According to r2SCAN, As2P3TeY6 in C2/m, monoclinic has a volume of 24 Å³/atom.

According to PBEsol, Hf2NZn in R-3m, rhombohedral has a lowest optical phonon at the zone centre (negative if imaginary) of 115.2 cm⁻¹.

At the r2SCAN level, Ga2SbS4 in P4/nnc shows an energy above hull of 0.0 meV/atom, a cohesive energy of 3.52 eV/atom, a density of 3.82 g/cm³ and a formation energy with spin-orbit coupling of -0.654 eV/atom.

At the PET-OMAD-S (machine-learned potential) level, GeMgZn in P6_3/mmc, hexagonal shows an elastic constant C44 of 23.09 GPa, a Poisson's ratio (Hill average) of 0.268, a longitudinal speed of sound in a polycrystal of 4.495 km/s, a transverse speed of sound in a polycrystal of 2.531 km/s and an elastic Debye temperature of 318.0 K.

According to r2SCAN, Li3NbSeTe3 in R3m has an elastic constant C13 of 7.23 GPa, an elastic constant C33 of 12.96 GPa, an elastic constant C44 of 7.72 GPa, a Poisson's ratio (Hill average) of 0.275, a longitudinal speed of sound in a polycrystal of 2.099 km/s and a transverse speed of sound in a polycrystal of 1.169 km/s.

At the r2SCAN+D3(BJ) level, Ba3La4O9 in R32, rhombohedral shows a hole mass (harmonic mean over directions) of 2.386 m_e.

According to PBEsol, a neutral Ti_Ru center in RuTi2 in Cmcm, orthorhombic (36-site supercell, μ_Ti at the Ti-rich limit) has a defect formation energy of 0.4 eV.

At the r2SCAN level, VO2(B) in C2/m shows a magnetisation of 0.34 T and a lead of parallel spins over the best other order of 10 meV per magnetic atom.

According to r2SCAN, a random alloy of FeCo0.233Si0.767 in Pm-3m has an energy of formation of -0.2 eV/atom.

According to r2SCAN, LaRu2SnP in P4/nmm has a states at the Fermi level per eV per atom of its element (La 5d) of 0.73, a states at the Fermi level per eV per atom of its element (La 4f) of 0.10, a states at the Fermi level per eV per atom of its element (Ru 4d) of 0.82, a states at the Fermi level per eV per atom of its element (Sn 5s) of 0.064, a states at the Fermi level per eV per atom of its element (Sn 5p) of 0.54 and a states at the Fermi level per eV per atom of its element (P 3p) of 0.20.

According to r2SCAN, a (110) slab of B2 YZn in Pm-3m, cubic (outermost layer YZn, subsurface YZn) has a surface energy of 1.2 J/m2.

According to r2SCAN, CMgMn2 in P6_3/mmc, hexagonal has a wavelength (dip in reflectance) of 410 nm and a reflectance (dip in reflectance) of 39 %.